DFT results

Within the RPA on the volume (on r²SCAN's orbitals), magnesium zinc nitride (Mg<sub>8</sub>ZnN<sub>6</sub>) in Fmmm, #69 is found to have an equilibrium volume V<sub>0</sub> within the random phase approximation (RPA) of 16.48 Å^3/atom.
pyrite-type MgSe<sub>2</sub> was studied in the RPA on the volume (on r²SCAN's orbitals), where its equilibrium volume V<sub>0</sub> within the random phase approximation (RPA) equals 22.31 Å^3/atom.